formula  space group  method  remark  result
Ag₂CuSn  P3m1, No. 156  PET-OMat-S (machine-learned potential)  -  cell volume 74.36 Å³; number of atoms in the cell 4; volume per atom 18.59 Å³
β-tin Si  I41/amd  PET-MAD-S 1.6 (machine-learned potential)  -  volume of the conventional unit cell 60.94 Å³; number of atoms in the cell 4
cubic calcium hexafluorozirconate  Fm3̄m, No. 225  HSE  -  volume of the conventional unit cell 624.3 Å³; number of formula units Z 4; volume per atom 19.51 Å³
Cd₂Hg₆SeSTe₆  R3m, No. 160  GGA-PBEsol  -  unit-cell volume (hexagonal axes) 1563 Å³; number of formula units Z 3
PdAg₄Au₇  P1̄, No. 2  r²SCAN  -  unit cell volume 206.0 Å³; number of atoms in the cell 12
LiAuTe  F-43m  mBEEF  -  unit cell volume (Z = 4) 254.9 Å³
Li₃Ba₃Cu₂P₂  R3m, No. 160  r²SCAN  -  unit cell volume (hexagonal axes) 746.7 Å³; number of atoms in the cell 30; volume per atom 24.89 Å³
TlBiO2  P21/m  r²SCAN+rVV10  -  conventional cell volume 164.9 Å³; number of atoms in the cell 8
TaNb₆Pd  I4/mmm, No. 139  r²SCAN  -  unit cell volume (16 atoms) 281.8 Å³; volume per atom 17.61 Å³
AuGaHfO₃  P2₁/c, No. 14  r²SCAN  -  cell volume (Z = 4) 327.4 Å³
SrPd5  P6/mmm  PET-OMAD-S (machine-learned potential)  -  volume of the unit cell 108.5 Å³; number of atoms in the cell 6
RbUSe₂  P6₃/mmc, No. 194  r²SCAN+rVV10  -  conventional cell volume (8 atoms) 253.8 Å³
KAgO  I4/mmm  r²SCAN  -  conventional cell volume 528.0 Å³; number of atoms in the cell 24
Li₆SnSi₂F₁₈  P3, No. 143  SevenNet-l3i5+D3(BJ) (machine-learned potential)  -  conventional cell volume (27 atoms) 283.3 Å³
CaRh₂O₆  P3̄1m, No. 162  GGA-PBEsol  doubtful  volume of the conventional unit cell 111.6 Å³; number of formula units Z 1
Ni₂InTe₃  P3̄m1, No. 164  r²SCAN+rVV10  -  unit cell volume 269.3 Å³; number of atoms in the cell 12
Sc₃IrRuTl  I4/mmm, No. 139  GGA-PBEsol  -  volume of the conventional unit cell 435.4 Å³; number of formula units Z 4
Ca2SnO4  Pbam  PBE+D3  -  cell volume (14 atoms) 187.1 Å³
Cd₇Sn  Fm3̄m, No. 225  HSE12  -  volume of the conventional unit cell 736.0 Å³; number of formula units Z 4
gallium  Cmcm, No. 63  HSE  -  cell volume (4 atoms) 74.34 Å³
SrCo₂PAs  I4mm, No. 107  GGA-PBEsol  -  unit cell volume 166.2 Å³; number of atoms in the cell 10
CuAg₄S₂  R3̄m, No. 166  r²SCAN  -  unit-cell volume (hexagonal axes, 21 atoms) 383.7 Å³
Cu₂ZnSiSeS₃  Cm, No. 8  HSE  -  conventional cell volume 304.5 Å³; number of atoms in the cell 16
Pb₃Bi(PO₄)₃  Cc, No. 9  GGA-PBE  -  unit cell volume 1185 Å³; number of atoms in the cell 76; volume per atom 15.59 Å³